{"compound": "F1 La1 S1", "space_group": "P4/nmm", "method": "r²SCAN shifted to the HSE06 gap", "calculated absorption threshold measured from the band-gap energy [eV]": 0.94, "photon energy at which the direct absorption coefficient reaches 10 μm⁻¹ [eV]": 4.26, "absorption coefficient at 589 nm from direct transitions [per μm]": 0.00, "ideal solar cell efficiency for a 0.5 μm thick absorber with direct absorption only [%]": 3.2}
{"compound": "RbNaTcO4", "space_group": "I-4", "method": "r²SCAN shifted to the HSE06 gap", "calculated absorption threshold measured from the band-gap energy [eV]": 0.23, "absorption coefficient at 589 nm from direct transitions [per μm]": 0.00, "ideal solar cell efficiency for a 0.5 μm thick absorber with direct absorption only [%]": 3.7}
{"compound": "Bi1 Se6 Sm2 Tl3", "space_group": "C2/m", "method": "r²SCAN+rVV10 shifted to the HSE06 gap", "remark": "4f levels left out", "calculated absorption threshold measured from the band-gap energy [eV]": 1.01, "photon energy at which the direct absorption coefficient reaches 10 μm⁻¹ [eV]": 2.58, "absorption coefficient at 589 nm from direct transitions [per μm]": 0.15, "ideal solar cell efficiency for a 0.5 μm thick absorber with direct absorption only [%]": 8.7}